First-principles data

orthorhombic Pd7Se4(010)/cubic MgTe2(100) junction by r2SCAN+rVV10 -> shortest distance across the interface 2.53 Å
4H SiC(11-20)/trigonal SiO2(10-10) junction by r2SCAN+rVV10 -> shortest distance across the interface 1.65 Å
orthorhombic V6Si5(110)/palmierite-type Sr3V2O8(01-12) junction by r2SCAN+rVV10 -> shortest distance across the interface 1.84 Å, interface dipole barrier 2.15 eV
I-4 Ni3P(100) on Pbcn Rh2S3(100) by r2SCAN+rVV10 -> shortest distance across the interface 2.11 Å, interface dipole barrier -0.27 eV
hexagonal Ti2GaC(0001)/rhombohedral SmSI(0001) junction by r2SCAN+rVV10 -> shortest distance across the interface 2.71 Å, interface dipole barrier 0.75 eV
tetragonal NbAs(001)/tetragonal BaSe3(001) junction by r2SCAN+rVV10 -> shortest distance across the interface 2.57 Å
tetragonal Sr2Nb5O9(001)/cuprite Cu2O(110) junction by r2SCAN+rVV10 -> shortest distance across the interface 1.78 Å
F-43m GaAs(100) on F-43m ZnSe(100), fit 2 by r2SCAN+rVV10 -> minimum film–substrate interatomic distance 2.39 Å
I41/amd Mo2N(001) on Pnma SrHfO3(010) by r2SCAN+rVV10 -> shortest distance across the interface 2.15 Å, interface dipole barrier 1.04 eV
monoclinic Co2Al9(101)/rhombohedral Bi2Se3(0001) junction by r2SCAN+rVV10 -> shortest distance across the interface 2.34 Å
Fd-3m MgCu2(100) on P42/mnm MnF2(100) by r2SCAN+rVV10 -> shortest distance across the interface 1.87 Å, interface dipole barrier -1.38 eV
orthorhombic Nb3B4(011)/cubic MgSe(100) junction by r2SCAN+rVV10 -> shortest distance across the interface 2.63 Å, interface dipole barrier 1.35 eV
cubic Ir(100)/zircon-type HfSiO4(101) junction by r2SCAN+rVV10 -> shortest distance across the interface 2.17 Å, interface dipole barrier 1.75 eV
fcc Al(111)/orthorhombic Ag2SO4(001) junction by r2SCAN+rVV10 -> shortest distance across the interface 1.88 Å, interface dipole barrier -0.675 eV
cubic CoSi2(110)/cubic SrTiO3(110) junction by r2SCAN+rVV10 -> shortest distance across the interface 1.66 Å, interface dipole barrier 0.940 eV
cubic BaNbO3(100)/cubic PbS(100) junction by r2SCAN+rVV10 -> shortest distance across the interface 2.59 Å
cubic CdSe(100)/cubic InAs(100) junction, fit 3 by r2SCAN+rVV10 -> minimum film–substrate interatomic distance 2.59 Å
I41md NbAs(001) on I-42d CdSnP2(110) by r2SCAN+rVV10 -> shortest distance across the interface 2.43 Å
Pm-3m YPt3(100) on R-3m RbSmSe2(10-11) by r2SCAN+rVV10 -> shortest distance across the interface 2.42 Å, interface dipole barrier 1.91 eV
Pn-3m Cu2O(110) on Fm-3m Cs2SnCl6(110) by r2SCAN+rVV10 -> shortest distance across the interface 2.10 Å
cubic Cu3Au(100)/cubic Si(100) junction by r2SCAN+rVV10 -> shortest distance across the interface 2.33 Å, interface dipole barrier -0.48 eV
orthorhombic TiGe2(010)/hexagonal Li3As(0001) junction by r2SCAN+rVV10 -> shortest distance across the interface 2.54 Å, interface dipole barrier 2.01 eV
tetragonal FeNi(001)/cubic SrTiO3(100) junction by r2SCAN+rVV10 -> shortest distance across the interface 1.96 Å, interface dipole barrier 0.352 eV
orthorhombic YSi(111)/cubic ZnS(110) junction by r2SCAN+rVV10 -> shortest distance across the interface 2.43 Å, interface dipole barrier -0.93 eV